Simulation summary

According to PBEsol, TiW3 (space group P4/mmm) has an ab-plane ρ × λ of 6.675 10⁻¹⁶ Ω m² and a product of resistivity and electron mean free path along the c direction of 7.478 10⁻¹⁶ Ω m².
At the r²SCAN level, IrCu2 (space group I4/mmm) shows an ab-plane ρ × λ of 5.322 10⁻¹⁶ Ω m² and a product of resistivity and electron mean free path along the c direction of 18.17 10⁻¹⁶ Ω m².
According to r²SCAN, B2 MgLa (+2% uniaxial deformation along [001]) has an ab-plane ρ × λ of 16.03 10⁻¹⁶ Ω m², a product of resistivity and electron mean free path along the c direction of 15.02 10⁻¹⁶ Ω m², a strain energy per atom of 0.889 meV atom⁻¹ and a uniaxial stress (tension positive) of 0.493 GPa.
At the PBEsol level, Ta3Ru2Al (space group P4/mmm) shows an ab-plane ρ × λ of 9.618 10⁻¹⁶ Ω m², a product of resistivity and electron mean free path along the c direction of 34.28 10⁻¹⁶ Ω m², a Voigt-Reuss-Hill Poisson ratio ν_VRH of 0.314, a longitudinal sound velocity vl (polycrystalline) of 4.857 km/s, a vt (polycrystal) of 2.532 km/s and an elastic-constant Debye temperature TD of 334.8 K.